DFT results

compound, space group, system, method, remark, result, experiment
BiZrY, P4/nmm, -, r²SCAN+rVV10, -, calculated bandgap 0.00 eV, -
SrPtB2O6, R-3, -, r²SCAN, -, effective hole mass parallel to the ab plane 2.5 m_0; m_h* (∥ c) 2.4 m_0, -
Zn2AsN3, Cmc21, -, PET-OMAD-S (machine-learned potential), without LO-TO splitting, highest Γ-point phonon frequency 781 cm⁻¹, -
BiCd6Ba2Sb, Amm2, -, vdW-DF2, -, average DOS within approximately ±0.2 eV of the Fermi level 0.219 states/eV per atom, -
C22H16F6O2S2, P-1, -, r²SCAN+rVV10 shifted to the HSE06 gap, -, photon energy hν at the 1 per micron onset of direct absorption 3.10 eV; calculated absorption onset energy minus bandgap 0.01 eV; photon energy hν at the 10 per micron onset of direct absorption 3.15 eV; α_direct at λ = 589 nm 0.00 per μm; theoretical maximum power conversion efficiency of a 0.5 μm thick solar cell from direct absorption 2.6 %, -
SnMn2O4, Imma, -, r²SCAN+U, -, elastic stiffness C11 196 GPa; elastic stiffness C12 85.1 GPa; elastic stiffness C13 121 GPa; elastic stiffness C22 264 GPa; elastic stiffness C23 118 GPa; elastic stiffness C33 192 GPa, -
SnPd5Ti, P4/mmm, -, r²SCAN, -, average net Bader charge per Ti atom 1.60 e; average net Bader charge per Pd atom -0.46 e; average net Bader charge per Sn atom 0.68 e, -
scheelite-type HfSiO4, I41/a, ε_biax = -1.2% in the (110) plane, r²SCAN, -, "frequency of the lowest Γ-point optical mode (negative values denote imaginary frequencies) 152.2 cm⁻¹; ⟨ε_∞⟩ 4.023; n_avg (long-wavelength limit, mean over directions) 2.006", unstrained HfSiO4 (phase not stated): electronic permittivity 3.8
PrAs, Fm-3m, -, r²SCAN+rVV10, -, 5d-projected local density of states at the Fermi level per eV per praseodymium atom 0.080; 4s-projected local density of states at the Fermi level per eV per arsenic atom 0.00; 4p-projected local density of states at the Fermi level per eV per arsenic atom 0.093, -
InNiPdY (110), F-43m, 4.6-Å-thick slab, GGA-PBEsol, -, γ_surf 1.08 J/m^2, -
Ir4Co4RhNb3, P2/m, -, r²SCAN, -, density 14.20 g/cc; average nearest-neighbor distance ⟨d_NN⟩ 2.606 angstrom; unit-cell parameter a 5.341 angstrom; lattice constant b 3.784 angstrom; cell length c 8.449 angstrom; conventional-cell β 108.2 deg, -
InZnPt, F-43m, -, r²SCAN, -, formation energy per atom -0.49 eV per atom, -
Zn2Si2P3Sb, C2, constrained to the Cd2Si2P3Sb lattice, GGA-PBEsol, doubtful, "⟨ε_∞⟩ 13.41; n_avg (long-wavelength limit, mean over directions) 3.662", -
GePO5H, P21/c, -, r²SCAN, -, number of 3p electrons per phosphorus atom in filled states 1.1; VBM-referenced center of mass of the occupied P 3p partial DOS -5.45 eV; number of 2p electrons per oxygen atom in filled states 5.0; VBM-referenced center of mass of the occupied O 2p partial DOS -3.14 eV, -
PtPd2V, P4/mmm, -, r²SCAN+SOC, -, average DOS within approximately ±0.2 eV of the Fermi level 0.859 states/eV per atom; largest on-site spin moment 1.654 μ_B; highest atom-resolved orbital moment m_L in absolute value 0.071 μ_B, -
AlGaZnTe4, I-4, -, HSE06+SOC, -, Seebeck coefficient at zero doping and T = 900 K -60 μV K⁻¹, -